Calculated properties

According to DFT (r2SCAN), KNiPaS3 in Cmcm has an electron density of states mass of 23 m_e, an effective density of conduction states at 300 K of 2.8e+21 per cm³, a distance to the next conduction band of 0.00 eV, a hole mass of 3.0 m_e, a hole density of states mass of 7.4 m_e and an effective density of valence states at 300 K of 5e+20 per cm³.

At the MEAM (force field) level, CrNi3 in P63/mmc (remark: not the ground state) shows an elastic constant C44 of 57.95 GPa, a Poisson's ratio (Hill average) of 0.325, a longitudinal speed of sound in a polycrystal of 5.790 km/s, a transverse speed of sound in a polycrystal of 2.946 km/s and an elastic Debye temperature of 440.1 K.

At the DFT (r2SCAN) level, CdPtRh2O6 in Cmmm, orthorhombic shows a density of states within about 0.4 eV of the Fermi level of 0.611 states/eV per atom.

At the DFT (PBEsol) level, Y3ScO6 in R-3, rhombohedral shows an elastic constant C33 of 204.3 GPa, an elastic constant C44 of 63.38 GPa, a Poisson's ratio (Hill average) of 0.313, a longitudinal speed of sound in a polycrystal of 7.070 km/s, a transverse speed of sound in a polycrystal of 3.688 km/s and an elastic Debye temperature of 511.3 K.